Simulation summary

compound; space group; case; experimental value; theory; result
iron monoboride (FeB); #141; -; FeB (Pnma): Sommerfeld coefficient 10.33 mJ/(mol K²); PBEsol+DMFT; Sommerfeld constant 31.92 mJ/(mol K²)
AgAl; Pmma; -; -; DFT-PBEsol; "average linear thermal expansion coefficient at 300 K 19.90 ×10⁻⁶ K⁻¹; mean Gruneisen parameter ⟨γ⟩ (300 K) 2.509; isobaric heat capacity at 300 K 49.62 J/(mol K); entropy at 298.15 K 72.50 J/(mol K)"
Ir1 Pt5 Rh4; #2; -; -; DFT-r2SCAN; "convex hull distance ΔE_hull 26 meV per atom; cohesive energy 5.74 eV atom⁻¹; electronic density of states at the Fermi level N(E_F) 1.49 per eV per atom; unrenormalised electronic heat capacity coefficient 35.0 mJ/(mol K²); D_calc 18.03 g cm⁻³; SOC-corrected formation energy -0.020 eV atom⁻¹"
C1 O1 Zr2; #166; -; -; DFT-r2SCAN; "convex hull distance ΔE_hull 27 meV per atom; cohesive energy 7.43 eV atom⁻¹; electronic density of states at the Fermi level N(E_F) 0.26 per eV per atom; unrenormalised electronic heat capacity coefficient 2.44 mJ/(mol K²); D_calc 6.90 g cm⁻³"
MgMoN2; P63/mmc; at 3 GPa; -; DFT-r2SCAN; entropy at 298.15 K 47.48 J/(mol K)
Zr4GaGe; P4/mcc; -; -; DFT-r2SCAN; "convex hull distance ΔE_hull 9 meV per atom; cohesive energy 5.58 eV atom⁻¹; electronic density of states at the Fermi level N(E_F) 0.74 per eV per atom; unrenormalised electronic heat capacity coefficient 10.50 mJ/(mol K²); D_calc 6.95 g cm⁻³"
Ca1 Ge1 Zn1; #62; -; -; DFT-r2SCAN; "convex hull distance ΔE_hull 29 meV per atom; cohesive energy 3.07 eV atom⁻¹; electronic density of states at the Fermi level N(E_F) 0.11 per eV per atom; unrenormalised electronic heat capacity coefficient 0.81 mJ/(mol K²); D_calc 4.85 g cm⁻³"
Er3 S6 Sm1; #11; -; -; DFT-r2SCAN; "vibrational entropy at 50 K 35 J/(mol K); vibrational entropy at 100 K 106 J/(mol K); vibrational entropy at 200 K 231 J/(mol K); vibrational entropy at 298 K 320 J/(mol K); vibrational entropy at 600 K 487 J/(mol K); vibrational entropy at 1000 K 613 J/(mol K)"